{"formula": "BiAsSe3", "sg": "P21/m", "xc": "r²SCAN + spin-orbit coupling", "remark": "The undoped crystal's own electrons and holes change the coefficient by 10 μV/K or more up to 10¹⁹ per cm³ at 600 K and up to 10²⁰ at 900 K, and the second set's often at heavier doping and lower temperature too. Those values hang on the gap, and on giving electrons and holes the same relaxation time. r2SCAN usually makes a gap too narrow. HSE06 gives these bands a gap of 0.67 eV", "intrinsic electron or hole concentration at 300 K [per cm³]": 3.7e+15, "intrinsic electron or hole concentration at 600 K [per cm³]": 1.1e+18, "intrinsic electron or hole concentration at 900 K [per cm³]": 1.1e+19}
{"formula": "NaAuO2", "sg": "Cmcm", "xc": "r²SCAN + spin-orbit coupling", "intrinsic electron or hole concentration at 900 K [per cm³]": 3.1e+16}
{"formula": "Pt5GaP", "sg": "P4/mmm", "xc": "HSE06 + spin-orbit coupling", "intrinsic electron or hole concentration at 300 K [per cm³]": 1.2e+21, "intrinsic electron or hole concentration at 600 K [per cm³]": 1.2e+21, "intrinsic electron or hole concentration at 900 K [per cm³]": 1.3e+21}